Computed values

Within hybrid DFT (HSE06), a Zr-site vacancy next to a Si-on-Hf substitution in ordered Hf<sub>0.5</sub>Zr<sub>0.5</sub>O<sub>2</sub> (Pc) (chemically ordered alloy) (remark: Si_Hf–v_Zr(0) can rearrange into a lower defect; the host may rearrange around Si_Hf–v_Zr(0); Si_Hf–v_Zr can rearrange into a lower defect) is found to have a magnetic moment (q = 0) of 0 μB.
Within hybrid DFT (HSE06), a Li-on-Ga substitution next to a Fe-on-Ga substitution in monoclinic gallium oxide is found to have a magnetic moment (q = +1) of 6 μB, a magnetic moment (q = 0) of 5 μB, a magnetic moment (q = -1) of 4 μB and a magnetic moment (q = -2) of 5 μB.